Simulation summary

Formula & Symmetry & System & Theory & Remark & Result \\
\hline
CoAu3Zn4 & P4/mmm & - & r²SCAN & - & elastic constant (C11) 150 GPa; elastic constant (C12) 128 GPa; elastic constant (C13) 126 GPa; elastic constant (C33) 157 GPa; elastic constant (C44) 61.2 GPa; elastic constant (C66) 67.5 GPa \\
In$_{2}$ZnCu$_{2}$S$_{5}$ & Cm, no. 8 & - & r2SCAN+SOC & The undoped crystal's own electrons and holes change the coefficient by 10 μV/K or more up to 10¹⁹ per cm³ at 600 K and up to 10²⁰ at 900 K, and the second set's often at heavier doping and lower temperature too. Those values, of which some even have their sign reversed, hang on the gap, and on giving electrons and holes the same relaxation time. r2SCAN usually makes a gap too narrow. HSE06 gives these bands a gap of 1.17 eV & undoped conductivity over relaxation time (third, 300 K) 0.0038 ×10¹⁸ per Ω m s; undoped conductivity over relaxation time (third, 600 K) 0.18 ×10¹⁸ per Ω m s; undoped conductivity over relaxation time (third, 900 K) 0.75 ×10¹⁸ per Ω m s \\
Ga$_{3}$Pd$_{4}$Ca$_{2}$ & Cmce, no. 64 & - & r²SCAN & - & volume 17.9 Å³/atom \\
Au$_{5}$Ge$_{2}$Bi$_{2}$ & C2/m, no. 12 & - & r²SCAN & - & mean Bader charge (Au) -0.45 e; mean Bader charge (Ge) 0.51 e; mean Bader charge (Bi) 0.62 e \\
olivine FePO4 & Pnma & (101) surface, ending in 2 O over O & r2SCAN+U & - & filled surface states above valence top 0.47 eV; empty surface states below conduction bottom 0.81 eV; tensile surface stress averaged over directions 0.3 N/m \\
Pt$_{3}$Ni$_{2}$Mn & Cmmm, no. 65 & - & r²SCAN & - & states at the Fermi level 0.71 per eV per atom \\
Au5Sn & R32 & Sb substituting for Au (next to 9 Au and 3 Sn), 1 in 20 & r²SCAN & doubtful: it relaxed to a cell whose proportions differ from the given one's by over 8% & substitution energy 0.58 eV \\
HfVF6 & R-3 & (01-12) surface & r²SCAN & - & surface ionization energy 4.65 eV \\
Mo$_{2}$CuYO$_{8}$ & P1, no. 1 & - & r²SCAN & - & gap slope with pressure -45.6 meV/GPa; computed gap slope with log volume 3.70 eV; computed least direct gap slope with log volume 3.30 eV; hydrostatic bulk modulus 81.2 GPa \\
Y6NiSn2 & P-62m & - & PBEsol & - & lattice constant a 8.553 Å; lattice constant c 3.697 Å \\
CaSn2Sb & P4/mmm & -4.5% biaxial strain in the (001) plane & r²SCAN & - & volume 26.6 Å³/atom \\
SnNi$_{5}$ & C2/m, no. 12 & - & MACE-MPA-0 (machine-learned potential) & - & bulk modulus 172 GPa \\
HgPb$_{6}$Cl$_{12}$ & R$\bar{3}$, no. 148 & - & r2SCAN+rVV10 & - & computed least direct gap 2.75 eV; computed band gap with spin-orbit coupling 1.90 eV \\
Zn$_{3}$Cu$_{2}$Pt & P$\bar{3}$m1, no. 164 & - & r²SCAN & - & mean Bader charge (Pt) -1.06 e; mean Bader charge (Cu) -0.04 e; mean Bader charge (Zn) 0.38 e \\
Rh$_{5}$CaSb$_{2}$ & Immm, no. 71 & - & r²SCAN & - & colour CIELAB (L*) 82; colour CIELAB (a*) -1; colour CIELAB (b*) 5; colour CIELAB (C*) 5 \\
Zn$_{2}$HgSeTe$_{2}$ & P3m1, no. 156 & - & PET-OMat-S (machine-learned potential) & without LO-TO splitting & top optical phonon 181 cm-1 \\
LaCrAs$_{2}$O$_{8}$ & P$\bar{3}$m1, no. 164 & - & HSE06 & - & computed band gap 4.82 eV \\
C22H16N2O8 & P-1 & - & r2SCAN+rVV10 & - & computed least direct gap 2.45 eV \\
InGa3Sb4 & P-43m & (100) surface, ending in half a plane of Ga over 2 Sb & r2SCAN+rVV10 & - & surface energy 0.77 J/m2 \\
orthorhombic CoYO$_{3}$ & - & - & r2SCAN+U & - & mean on site force constant (Y) 237 N/m; mean on site force constant (Co) 426 N/m; mean on site force constant (O) 224 N/m \\
MgI$_{2}$·8H$_{2}$O & Cmce, no. 64 & - & r2SCAN+SOC & - & valence spin splitting 0.00 meV; valence spin splitting coefficient α 0.00 eV Å; conduction spin splitting 0.00 meV; conduction spin splitting coefficient α 0.00 eV Å \\
Fe$_{3}$Se & Cmcm, no. 63 & - & SevenNet-0 (machine-learned potential) & doubtful: it relaxed to a cell whose proportions differ from the given one's by over 8% & lowest optical phonon at the zone centre (negative if imaginary) 53.79 cm⁻¹ \\
GdKSiTe$_{4}$ & P2$_{1}$, no. 4 & - & r2SCAN+rVV10 & - & sizes of spin moments (with spin-orbit coupling, Gd) 7.02 μB; net spin moment (with spin-orbit coupling) 6.98 μB per formula unit \\
CrO$_{3}$ & Ama2, no. 40 & - & r2SCAN+rVV10 & - & electrons per atom (filled shells, Cr 3d) 3.9; band centre from the valence band top (filled shells, Cr 3d) -3.74 eV; electrons per atom (filled shells, O 2p) 4.5; band centre from the valence band top (filled shells, O 2p) -2.36 eV \\
Ru$_{2}$TaTi$_{3}$ & P4/mmm, no. 123 & - & r²SCAN & - & plasma frequency 4.61 eV; rms Fermi velocity 4.25 ×10⁵ m/s; resistivity times mean free path 10.6 ×10⁻¹⁶ Ω m²; lowest plasma frequency 3.51 eV; highest plasma frequency 5.08 eV; resistivity times mean free path along best axis 8.79 ×10⁻¹⁶ Ω m² \\
AlGa$_{2}$As$_{3}$ & I$\bar{4}$m2, no. 119 & +2.4% biaxial strain in the (001) plane & HSE06@PBE & - & computed smallest direct gap 1.228 eV \\
C$_{14}$H$_{13}$BrN$_{2}$OS & P$\bar{1}$, no. 2 & - & r2SCAN+rVV10 & - & electrons per atom (filled shells, C 2p) 2.7; band centre from the valence band top (filled shells, C 2p) -5.08 eV; electrons per atom (filled shells, H 1s) 0.7; band centre from the valence band top (filled shells, H 1s) -5.71 eV; electrons per atom (filled shells, O 2p) 4.6; band centre from the valence band top (filled shells, O 2p) -3.30 eV \\
BaAu4 & I4/mmm & - & r²SCAN & - & field gradient Vzz (Ba) 0.72 ×10²¹ V/m²; field gradient's asymmetry (Ba) 0.00; quadrupole coupling size (Ba) 4.10 MHz; highest NQR line (Ba) 2.05 MHz \\
BeMgS$_{2}$ & P$\bar{4}$m2, no. 115 & - & r²SCAN & - & electron density of states mass 0.50 m_e; effective density of conduction states at 300 K 8.7e+18 per cm³; distance to the next conduction band 0.75 eV; hole mass 1.0 m_e; hole density of states mass 3.1 m_e; effective density of valence states at 300 K 1.3e+20 per cm³ \\
Cr$_{2}$GaKO$_{8}$ & C2/m, no. 12 & (001) slab, half a plane of K termination above O, from the bulk band edges & HSE06 & - & surface ionization energy 6.58 eV \\
BiNaKFr & P$\bar{3}$m1, no. 164 & - & HSE06 & - & density 4.459 g/cm³; mean distance to the nearest neighbour 3.607 Å; lattice constant a 5.789 Å; lattice constant c 12.68 Å; mean distance from the Bi site to its 10 nearest neighbours 3.720 Å \\
half-Heusler CoHfSb & F$\bar{4}$3m, no. 216 & at 600 K & r²SCAN & - & frequency below which heat is carried in 100 nm grains (50%) 96 cm-1; frequency below which heat is carried in 100 nm grains (90%) 172 cm-1 \\